DFT results

Formula	Symmetry	Theory	Result
Bi1 Br6 Cd1 In1	P312	PET-OMAD-S (machine-learned potential)	volume of the unit cell (Z = 1) 313.7 Å³
Ca2RuN2	I4/mmm	LDA	volume of the unit cell (Z = 2) 148.7 Å³
Al2ScInN4	R3m	GGA-PBEsol	volume of the unit cell (hexagonal axes, 24 atoms) 242.7 Å³; volume per atom 10.11 Å³
Br4 In1 Na2 Tl1	P2/m	LDA	volume of the unit cell 227.5 Å³; number of atoms in the cell 8
beta-strontium cyanamide	R-3m	rVV10	volume of the unit cell (hexagonal axes, 12 atoms) 207.0 Å³
Ge1 Nb1 Si3 Ti1	C2	SevenNet-0 (machine-learned potential)	volume of the unit cell 180.1 Å³; number of formula units Z 2; volume per atom 15.01 Å³
CsCl-type TiCu	-	LDA	volume of the unit cell (Z = 1) 27.04 Å³; volume per atom 13.52 Å³
MgAgSn	P63/mmc	MACE-MPA-0 (machine-learned potential)	volume of the unit cell 128.9 Å³; number of atoms in the cell 6